Calculated properties

[r²SCAN] tetragonal Th2Zn in I4/mcm: ω_p = 4.13 eV, √⟨v_F²⟩ = 4.38 ×10⁵ m/s, resistivity–mean free path product (ρλ) = 13.7 ×10⁻¹⁶ Ω m², lowest free-carrier plasma energy = 3.77 eV, Drude plasma energy (maximum over directions) = 4.77 eV, resistivity scaling figure of merit ρλ for the best axis = 11.0 ×10⁻¹⁶ Ω m²
[r²SCAN] Ba2Mg4Ge3Bi in P-4m2: ω_p = 4.32 eV, √⟨v_F²⟩ = 10.8 ×10⁵ m/s, resistivity–mean free path product (ρλ) = 33.6 ×10⁻¹⁶ Ω m², lowest free-carrier plasma energy = 0.31 eV, Drude plasma energy (maximum over directions) = 5.29 eV, resistivity scaling figure of merit ρλ for the best axis = 22.5 ×10⁻¹⁶ Ω m²
[r²SCAN] AuZn5 in Cm: ω_p = 7.59 eV, √⟨v_F²⟩ = 13.3 ×10⁵ m/s, resistivity–mean free path product (ρλ) = 11.7 ×10⁻¹⁶ Ω m², lowest free-carrier plasma energy = 7.29 eV, Drude plasma energy (maximum over directions) = 7.93 eV, resistivity scaling figure of merit ρλ for the best axis = 11.3 ×10⁻¹⁶ Ω m²
[r2SCAN+rVV10] hexagonal La2Au3As3 in P63/mcm: ω_p = 1.01 eV, √⟨v_F²⟩ = 4.70 ×10⁵ m/s, resistivity–mean free path product (ρλ) = 261 ×10⁻¹⁶ Ω m², lowest free-carrier plasma energy = 0.36 eV, Drude plasma energy (maximum over directions) = 1.21 eV, resistivity scaling figure of merit ρλ for the best axis = 189 ×10⁻¹⁶ Ω m²
[r²SCAN] orthorhombic BaRhIn3 in Cmmm: ω_p = 3.35 eV, √⟨v_F²⟩ = 5.07 ×10⁵ m/s, resistivity–mean free path product (ρλ) = 23.8 ×10⁻¹⁶ Ω m², lowest free-carrier plasma energy = 3.02 eV, Drude plasma energy (maximum over directions) = 3.86 eV, resistivity scaling figure of merit ρλ for the best axis = 18.5 ×10⁻¹⁶ Ω m²
[r²SCAN] tetragonal Ca2Ir3PdSi4 in P-4m2: ω_p = 3.99 eV, √⟨v_F²⟩ = 4.19 ×10⁵ m/s, resistivity–mean free path product (ρλ) = 14.2 ×10⁻¹⁶ Ω m², lowest free-carrier plasma energy = 2.44 eV, Drude plasma energy (maximum over directions) = 4.57 eV, resistivity scaling figure of merit ρλ for the best axis = 11.3 ×10⁻¹⁶ Ω m²
[r²SCAN] monoclinic Ba8Au5 in C2/m: ω_p = 2.17 eV, √⟨v_F²⟩ = 3.17 ×10⁵ m/s, resistivity–mean free path product (ρλ) = 34.9 ×10⁻¹⁶ Ω m², lowest free-carrier plasma energy = 2.06 eV, Drude plasma energy (maximum over directions) = 2.34 eV, resistivity scaling figure of merit ρλ for the best axis = 31.0 ×10⁻¹⁶ Ω m²
[r²SCAN] hexagonal TcOs in P-6m2: ω_p = 7.80 eV, √⟨v_F²⟩ = 6.85 ×10⁵ m/s, resistivity–mean free path product (ρλ) = 5.67 ×10⁻¹⁶ Ω m², lowest free-carrier plasma energy = 7.49 eV, Drude plasma energy (maximum over directions) = 8.40 eV, resistivity scaling figure of merit ρλ for the best axis = 4.86 ×10⁻¹⁶ Ω m²
[r²SCAN] HoCuIn in P-62m: ω_p = 3.79 eV, √⟨v_F²⟩ = 5.65 ×10⁵ m/s, resistivity–mean free path product (ρλ) = 20.2 ×10⁻¹⁶ Ω m², lowest free-carrier plasma energy = 2.51 eV, Drude plasma energy (maximum over directions) = 5.52 eV, resistivity scaling figure of merit ρλ for the best axis = 10.1 ×10⁻¹⁶ Ω m²
[r²SCAN] rhombohedral Y8PtSe4S3 in R-3m: ω_p = 2.63 eV, √⟨v_F²⟩ = 4.28 ×10⁵ m/s, resistivity–mean free path product (ρλ) = 34.7 ×10⁻¹⁶ Ω m², lowest free-carrier plasma energy = 2.60 eV, Drude plasma energy (maximum over directions) = 2.69 eV, resistivity scaling figure of merit ρλ for the best axis = 32.1 ×10⁻¹⁶ Ω m²
[r²SCAN] La6RhIr2Pd in R3: ω_p = 2.28 eV, √⟨v_F²⟩ = 2.92 ×10⁵ m/s, resistivity–mean free path product (ρλ) = 29.6 ×10⁻¹⁶ Ω m², lowest free-carrier plasma energy = 2.23 eV, Drude plasma energy (maximum over directions) = 2.38 eV, resistivity scaling figure of merit ρλ for the best axis = 29.0 ×10⁻¹⁶ Ω m²
[r²SCAN] orthorhombic Sc2Cu5Al5 in Pmmm: ω_p = 4.62 eV, √⟨v_F²⟩ = 6.36 ×10⁵ m/s, resistivity–mean free path product (ρλ) = 15.2 ×10⁻¹⁶ Ω m², lowest free-carrier plasma energy = 4.40 eV, Drude plasma energy (maximum over directions) = 5.01 eV, resistivity scaling figure of merit ρλ for the best axis = 13.8 ×10⁻¹⁶ Ω m²
[r²SCAN] rhombohedral Sc3ZrAu4 in R-3m: ω_p = 4.30 eV, √⟨v_F²⟩ = 3.96 ×10⁵ m/s, resistivity–mean free path product (ρλ) = 11.6 ×10⁻¹⁶ Ω m², lowest free-carrier plasma energy = 4.20 eV, Drude plasma energy (maximum over directions) = 4.49 eV, resistivity scaling figure of merit ρλ for the best axis = 10.6 ×10⁻¹⁶ Ω m²
[r²SCAN] monoclinic Ba4LaPt3O12 in C2/m: ω_p = 0.75 eV, √⟨v_F²⟩ = 0.96 ×10⁵ m/s, resistivity–mean free path product (ρλ) = 93.4 ×10⁻¹⁶ Ω m², lowest free-carrier plasma energy = 0.49 eV, Drude plasma energy (maximum over directions) = 1.04 eV, resistivity scaling figure of merit ρλ for the best axis = 51.6 ×10⁻¹⁶ Ω m²
[r²SCAN] tetragonal Pd4Pt4Au in I4/mmm: ω_p = 6.02 eV, √⟨v_F²⟩ = 3.83 ×10⁵ m/s, resistivity–mean free path product (ρλ) = 6.55 ×10⁻¹⁶ Ω m², lowest free-carrier plasma energy = 5.89 eV, Drude plasma energy (maximum over directions) = 6.08 eV, resistivity scaling figure of merit ρλ for the best axis = 6.46 ×10⁻¹⁶ Ω m²
[r²SCAN] tetragonal ordered SrMg2Sn0.5Ge1.5 in P-4m2: ω_p = 4.22 eV, √⟨v_F²⟩ = 9.28 ×10⁵ m/s, resistivity–mean free path product (ρλ) = 32.3 ×10⁻¹⁶ Ω m², lowest free-carrier plasma energy = 0.69 eV, Drude plasma energy (maximum over directions) = 5.14 eV, resistivity scaling figure of merit ρλ for the best axis = 22.2 ×10⁻¹⁶ Ω m²
[r²SCAN] monoclinic CaBi2RhO6 in P21/c: ω_p = 0.95 eV, √⟨v_F²⟩ = 1.45 ×10⁵ m/s, resistivity–mean free path product (ρλ) = 85.3 ×10⁻¹⁶ Ω m², lowest free-carrier plasma energy = 0.67 eV, Drude plasma energy (maximum over directions) = 1.11 eV, resistivity scaling figure of merit ρλ for the best axis = 64.6 ×10⁻¹⁶ Ω m²
[r²SCAN] rhombohedral Bi6VO12 in R-3: ω_p = 1.59 eV, √⟨v_F²⟩ = 1.76 ×10⁵ m/s, resistivity–mean free path product (ρλ) = 39.6 ×10⁻¹⁶ Ω m², lowest free-carrier plasma energy = 0.93 eV, Drude plasma energy (maximum over directions) = 1.83 eV, resistivity scaling figure of merit ρλ for the best axis = 31.1 ×10⁻¹⁶ Ω m²
[r²SCAN] hexagonal Sc6MnBi2 in P-62m: ω_p = 1.49 eV, √⟨v_F²⟩ = 2.14 ×10⁵ m/s, resistivity–mean free path product (ρλ) = 50.3 ×10⁻¹⁶ Ω m², lowest free-carrier plasma energy = 1.30 eV, Drude plasma energy (maximum over directions) = 1.80 eV, resistivity scaling figure of merit ρλ for the best axis = 34.6 ×10⁻¹⁶ Ω m²
[r²SCAN] W4Mo3 in C2/m: ω_p = 7.25 eV, √⟨v_F²⟩ = 8.49 ×10⁵ m/s, resistivity–mean free path product (ρλ) = 8.31 ×10⁻¹⁶ Ω m², lowest free-carrier plasma energy = 7.06 eV, Drude plasma energy (maximum over directions) = 7.37 eV, resistivity scaling figure of merit ρλ for the best axis = 8.12 ×10⁻¹⁶ Ω m²
[r²SCAN] monoclinic La5Ni5Zn2 in C2/m: ω_p = 2.46 eV, √⟨v_F²⟩ = 3.03 ×10⁵ m/s, resistivity–mean free path product (ρλ) = 27.0 ×10⁻¹⁶ Ω m², lowest free-carrier plasma energy = 1.93 eV, Drude plasma energy (maximum over directions) = 2.97 eV, resistivity scaling figure of merit ρλ for the best axis = 20.4 ×10⁻¹⁶ Ω m²
[r²SCAN] tetragonal FePd3Cu2 in P4/mmm: ω_p = 4.97 eV, √⟨v_F²⟩ = 5.50 ×10⁵ m/s, resistivity–mean free path product (ρλ) = 14.2 ×10⁻¹⁶ Ω m², lowest free-carrier plasma energy = 4.94 eV, Drude plasma energy (maximum over directions) = 5.03 eV, resistivity scaling figure of merit ρλ for the best axis = 13.3 ×10⁻¹⁶ Ω m²
[r2SCAN+rVV10] monoclinic Rb3Np2ZrS6 in C2/m: ω_p = 1.19 eV, √⟨v_F²⟩ = 2.08 ×10⁵ m/s, resistivity–mean free path product (ρλ) = 81.1 ×10⁻¹⁶ Ω m², lowest free-carrier plasma energy = 0.19 eV, Drude plasma energy (maximum over directions) = 1.70 eV, resistivity scaling figure of merit ρλ for the best axis = 43.3 ×10⁻¹⁶ Ω m²
[r2SCAN+rVV10] orthorhombic SrCuCrTe3 in Cmcm: ω_p = 1.43 eV, √⟨v_F²⟩ = 3.44 ×10⁵ m/s, resistivity–mean free path product (ρλ) = 88.0 ×10⁻¹⁶ Ω m², lowest free-carrier plasma energy = 0.72 eV, Drude plasma energy (maximum over directions) = 1.91 eV, resistivity scaling figure of merit ρλ for the best axis = 54.2 ×10⁻¹⁶ Ω m²
[r2SCAN+rVV10] tetragonal K3Ag2Cl7 in I4/mmm: ω_p = 2.54 eV, √⟨v_F²⟩ = 6.18 ×10⁵ m/s, resistivity–mean free path product (ρλ) = 47.7 ×10⁻¹⁶ Ω m², lowest free-carrier plasma energy = 0.24 eV, Drude plasma energy (maximum over directions) = 3.10 eV, resistivity scaling figure of merit ρλ for the best axis = 31.9 ×10⁻¹⁶ Ω m²
[r²SCAN] tetragonal LaCuSi in I41md: ω_p = 2.06 eV, √⟨v_F²⟩ = 2.14 ×10⁵ m/s, resistivity–mean free path product (ρλ) = 28.4 ×10⁻¹⁶ Ω m², lowest free-carrier plasma energy = 1.92 eV, Drude plasma energy (maximum over directions) = 2.32 eV, resistivity scaling figure of merit ρλ for the best axis = 26.6 ×10⁻¹⁶ Ω m²
[r²SCAN] Fe5Zn2Al in I4/mmm: ω_p = 4.70 eV, √⟨v_F²⟩ = 4.99 ×10⁵ m/s, resistivity–mean free path product (ρλ) = 14.0 ×10⁻¹⁶ Ω m², lowest free-carrier plasma energy = 4.66 eV, Drude plasma energy (maximum over directions) = 4.71 eV, resistivity scaling figure of merit ρλ for the best axis = 13.8 ×10⁻¹⁶ Ω m²
[r²SCAN] monoclinic Zr3Zn4In2 in C2/m: ω_p = 3.35 eV, √⟨v_F²⟩ = 4.37 ×10⁵ m/s, resistivity–mean free path product (ρλ) = 20.3 ×10⁻¹⁶ Ω m², lowest free-carrier plasma energy = 2.51 eV, Drude plasma energy (maximum over directions) = 4.46 eV, resistivity scaling figure of merit ρλ for the best axis = 13.4 ×10⁻¹⁶ Ω m²
[r²SCAN] hexagonal Mn3VS8 in P63mc: ω_p = 0.91 eV, √⟨v_F²⟩ = 1.43 ×10⁵ m/s, resistivity–mean free path product (ρλ) = 91.8 ×10⁻¹⁶ Ω m², lowest free-carrier plasma energy = 0.84 eV, Drude plasma energy (maximum over directions) = 1.05 eV, resistivity scaling figure of merit ρλ for the best axis = 71.8 ×10⁻¹⁶ Ω m²
[r²SCAN] tetragonal TaV2Sn in P4/mmm: ω_p = 3.08 eV, √⟨v_F²⟩ = 2.79 ×10⁵ m/s, resistivity–mean free path product (ρλ) = 15.6 ×10⁻¹⁶ Ω m², lowest free-carrier plasma energy = 3.02 eV, Drude plasma energy (maximum over directions) = 3.21 eV, resistivity scaling figure of merit ρλ for the best axis = 15.4 ×10⁻¹⁶ Ω m²
[r²SCAN] orthorhombic V6WCr in Cmmm: ω_p = 4.89 eV, √⟨v_F²⟩ = 3.15 ×10⁵ m/s, resistivity–mean free path product (ρλ) = 7.11 ×10⁻¹⁶ Ω m², lowest free-carrier plasma energy = 3.54 eV, Drude plasma energy (maximum over directions) = 6.29 eV, resistivity scaling figure of merit ρλ for the best axis = 4.51 ×10⁻¹⁶ Ω m²
[r²SCAN] tetragonal Y2Cu3ZnGa4 in P-4m2: ω_p = 5.72 eV, √⟨v_F²⟩ = 7.67 ×10⁵ m/s, resistivity–mean free path product (ρλ) = 12.0 ×10⁻¹⁶ Ω m², lowest free-carrier plasma energy = 5.32 eV, Drude plasma energy (maximum over directions) = 5.91 eV, resistivity scaling figure of merit ρλ for the best axis = 11.0 ×10⁻¹⁶ Ω m²